r2SCAN run on monoclinic CrMnLa2O6 [C2/m] finished: electron DOS mass = 1.92 m_e, effective electron mass m_n* in the direction of lowest mass = 0.56 m_e, vertical energy gap from the conduction band edge to the next band up = 0.91 eV, density of states effective mass of holes m_dh = 2.47 m_e, minimum eigenvalue of the hole effective-mass tensor = 0.66 m_e, largest principal effective mass of holes = 4.18 m_e
r2SCAN+rVV10 run on trigonal Ag2BaTe2 [P-3m1] finished: electron DOS mass = 0.15 m_e, effective electron mass m_n* in the direction of lowest mass = 0.15 m_e, largest principal value of the conduction-band effective mass tensor = 0.19 m_e, vertical energy gap from the conduction band edge to the next band up = 0.38 eV, density of states effective mass of holes m_dh = 0.80 m_e, minimum eigenvalue of the hole effective-mass tensor = 0.34 m_e
r2SCAN+rVV10 run on Na2Tl2P2S6 [C2/m] finished: electron DOS mass = 0.58 m_e, effective electron mass m_n* in the direction of lowest mass = 0.35 m_e, largest principal value of the conduction-band effective mass tensor = 1.46 m_e, vertical energy gap from the conduction band edge to the next band up = 1.16 eV, density of states effective mass of holes m_dh = 2.07 m_e, minimum eigenvalue of the hole effective-mass tensor = 0.41 m_e
r2SCAN run on orthorhombic SnTiO4 [Cmmm] finished: electron DOS mass = 0.759 m_e, effective electron mass m_n* in the direction of lowest mass = 0.68 m_e, largest principal value of the conduction-band effective mass tensor = 0.95 m_e, vertical energy gap from the conduction band edge to the next band up = 1.15 eV, density of states effective mass of holes m_dh = 1.688 m_e, minimum eigenvalue of the hole effective-mass tensor = 1.54 m_e